BaCu₇Zn₅ (Imm2, No. 44)
functional: DFT (r2SCAN)
energy width ΔE of the hyperbolic window: 0.00 eV
avg. Im ε_inter for λ from 800 to 2500 nm: 50

Al₃PAsSb (P3m1, No. 156)
functional: hybrid DFT (HSE06)
computed E_gap: 1.12 eV

K2FeP2O6 (C2/m)
functional: r2SCAN+U
total magnetic moment per atom: 0.00 μ_B/atom

CaLaFeO₄ (C222₁, No. 20)
functional: r2SCAN+U
hull distance: 66 meV/atom
density: 5.42 g cm⁻³

CaF2 (Fm-3m), O on F's site
functional: hybrid DFT (HSE06)
remark: the host may rearrange around O_F(+2); shallow levels aren't counted
highest thermodynamically stable charge state: 2 e

SrCN₂ (011̄2) [R3̄m] with a ZrS (001) [P4/nmm] overlayer, lattice match 2
functional: r2SCAN+rVV10
remark: this method failed a lab check: work of separation
work of separation (WoS): 0.556 J/m2

Ba₈GeMo₇O₃₂ (P2, No. 3)
functional: r2SCAN+U
total magnetic moment per atom: 0.04 μ_B/atom

goethite (iron oxyhydroxide) (Pnma, No. 62)
functional: r2SCAN+U
elastic stiffness C44: 59.3 GPa
elastic stiffness C55: 68.1 GPa
elastic stiffness C66: 77.4 GPa

(150) EuAuHg₂ surface (Cmcm, No. 63)
functional: DFT (r2SCAN)
workfunction: 3.69 eV

Ir₂Ni (Immm, No. 71)
functional: DFT (r2SCAN)
remark: without LO-TO splitting
top zone-centre optical mode: 218 cm⁻¹

AuLaO₂ (P6₃/mmc, No. 194)
functional: DFT (PBEsol)
remark: doubtful: the gap is so narrow that the bands may be crossed or inverted
computed min. direct gap: 0.591 eV

U₂RuC₂ (I4/mmm, No. 139)
functional: DFT (r2SCAN)
magnitude of the U spin magnetic moment with spin-orbit coupling: 0.76 μ_B

Sr₆CaZr(BO₃)₆ (R3̄, No. 148), H interstitial defect (Hᵢ), growth conditions most conducive to defect formation
functional: r2SCAN with HSE06 band edges
E_form at the VBM (q = +1): -1.69 eV
E_form at the VBM (q = -1): 5.72 eV

Cu₂BeSnSe₄ (I4̄, No. 82)
functional: DFT (r2SCAN)
incompressibility: 68 GPa

6H-zinc sulfide (P6₃mc, No. 186), Cu at the Zn position (Cu_Zn), 2b site (1/3, 2/3, 0.83)
functional: r2SCAN with HSE06 band edges
remark: further charges may be stable
emission FWHM at 300 K for electron capture in charge state 0: 0.27 eV

Ti2Re2S3Te5 (P3m1)
functional: rVV10
remark: doubtful
total magnetic moment per atom: 0.05 μ_B/atom

AgIn₂Ga₉ (P4/mmm, No. 123)
functional: DFT (r2SCAN)
unscreened plasma energy of the conduction electrons: 8.36 eV
lowest principal unscreened plasma frequency: 7.08 eV
lowest bulk plasmon energy: 13.06 eV
localised surface plasmon Q factor (−ε1/ε2) for 633 nm light: 2.0
percentage of solar radiation absorbed by an opaque slab: 12 %
fraction of daylight transmitted by a 10-nm-thick film: 11 %

YbZr₄S₈ (R3̄m, No. 166)
functional: DFT (r2SCAN)
450 nm reflectance: 35 %
550 nm reflectance: 23 %
633 nm reflectance: 15 %
650 nm reflectance: 14 %

chalcopyrite cadmium germanium arsenide, Sb at the Ge position (Sb_Ge), growth conditions most conducive to defect formation
functional: r2SCAN+rVV10 with HSE06 band edges
formation energy (EF = Eg/2): 0.58 eV

K₃HSe₂O₈ (tripotassium hydrogen diselenate) (C2/c, No. 15), holes
functional: r2SCAN + SOC
remark: The holes are so heavy that they may hop rather than move in bands, which the calculation assumes
maximum power factor divided by relaxation time at 300 K: 6.2 ×10¹⁰ W/(m K² s)

(101̄) MnSn₅Se₆ surface (C2/m, No. 12), Se termination above MnSn₅Se₄
functional: r2SCAN+rVV10
on-site magnetic moment μ of the outermost Mn atoms: 4.34 μ_B

Ag₂Ni(BO₃)₂ (C2/m, No. 12)
functional: r2SCAN+U
bandgap pressure coefficient αP: -44.9 meV/GPa
computed ∂Eg/∂(ln V): 3.81 eV
computed direct-gap volume deformation potential aV: 3.84 eV
d(log moment)/d(log volume): 0.18
bulk modulus (K): 85.0 GPa

Sc₂Ir₅B₄ (Fmmm, No. 69)
functional: DFT (r2SCAN)
closest Ir–B contact distance: 2.09 angstrom
closest Sc–B contact distance: 2.95 angstrom

CaNi2Si2 (I4/mmm)
functional: DFT (r2SCAN)
electron–phonon mass-enhancement parameter λ: 0.34
percentage of the electron-phonon coupling constant λ from the three lowest branches: 43 %
SC transition temperature (Tc): 0.00 K
superconducting critical temperature Tc (anisotropic calculation): 0.00 K
electronic heat capacity coefficient renormalised by electron-phonon coupling: 8.5 mJ/(K² mol of formula units)
total DOS at the Fermi level (both spins): 0.54 per eV per atom